Simulation summary

orthorhombic Sn5Ga [No. 65] was studied in DFT (r2SCAN), where its unit cell volume (12 atoms) equals 309.6 Å³.

Within HISS, tetragonal GaLaSiN [No. 129] is found to have a unit cell volume (Z = 2) of 140.9 Å³.

Within WC, orthorhombic Zr3HfO8 [No. 21] is found to have a unit cell volume (24 atoms) of 340.4 Å³ and a volume per atom of 14.18 Å³.

Within DFT (r2SCAN), trigonal Ti8ScO6 [No. 164] is found to have a unit cell volume of 171.0 Å³, a number of formula units Z of 1 and a volume per atom of 11.40 Å³.